compound & space group & method & remark & net moment [μB/formula unit] \\
\hline
Mg$_2$TeO$_5$ & Cmcm, no. 63 & r2SCAN & - & 0.00 \\
Hf$_2$Ni$_3$Si$_4$ & Cmce, no. 64 & PBE & - & 0.00 \\
MgV$_3$O$_8$ & P2$_1$/c, no. 14 & r²SCAN+U & the magnetic order is undecided & 1.00 \\
TmTe$_5$ & Cmcm, no. 63 & rev-vdW-DF2 & 4f moments left out & 0.00 \\
MnCo$_2$Pd$_8$ & C2/m, no. 12 & PBEsol & another spin order may be lower & 10.34 \\
NpRu$_2$Si$_2$ & I4/mmm, no. 139 & r2SCAN & - & 0.00 \\
YNb$_{15}$B$_{16}$ & Cmm2, no. 35 & r2SCAN & - & 0.00 \\
DyIrInGa$_4$ & P4/mmm, no. 123 & PBEsol & another spin order may be lower & 4.60 \\
lanthanum cobalt manganite & P2$_1$/c, no. 14 & HSE06 & - & 6.0 \\
LaCrTeO6 & P-31c & HSE03 & other calculations of this phase find no net moment & 3.00 \\
K$_2$Pd$_2$Sn & P$\bar{3}$m1, no. 164 & r2SCAN & - & 0.00 \\
zirconium diarsenide & Pnma, no. 62 & r2SCAN & - & 0.00 \\
CsRhPd$_4$As$_3$ & Cmcm, no. 63 & r2SCAN & - & 0.00 \\
C$_4$H$_{14}$MnN$_8$O$_6$ & P$\bar{1}$, no. 2 & r²SCAN+rVV10 & - & 5.00 \\
LaNb$_3$O$_9$ & Pna2$_1$, no. 33 & r2SCAN & - & 0.00 \\
CdZnSi$_2$As$_4$ & I$\bar{4}$, no. 82 & r²SCAN+rVV10 & - & 0.00 \\